Calculated properties

r2SCAN run on Pt6BeHg2 in P-3m1 finished: net moment per formula unit = 0.00 μB
HSE06+D3 run on Cs2BeHBr3 in Pnma finished: net moment per formula unit = 0.00 μB
r2SCAN run on hexagonal AuCu2Sc3Si3 in P-62m finished: net moment per formula unit = 0.00 μB
r2SCAN+U run on orthorhombic Hf2O5Ti in Cmcm (remark: the magnetic order is undecided) finished: net moment per formula unit = 2.0 μB
PBEsol run on Ta10FeCo in I4/mmm finished: net moment per formula unit = 0.03 μB
revTPSS run on alpha-manganese monotelluride in P63/mmc (remark: not the ground state) finished: net moment per formula unit = 4.21 μB
r2SCAN+rVV10 run on orthorhombic Br3CsPd in Immm finished: net moment per formula unit = 0.00 μB
LDA+U run on NiC2N2S2 in P-1 finished: net moment per formula unit = 0.00 μB
r2SCAN+rVV10 run on trigonal CeCs2LaS4 in P-3m1 finished: net moment per formula unit = 1.00 μB
r2SCAN+U run on tetragonal BaMn2O5Y in P4/mmm finished: net moment per formula unit = 0.00 μB
optB86b-vdW run on BPN2F2 in Pc finished: net moment per formula unit = 0.00 μB
r2SCAN+U run on cubic Ni7O8 in Fm-3m finished: net moment per formula unit = 0.00 μB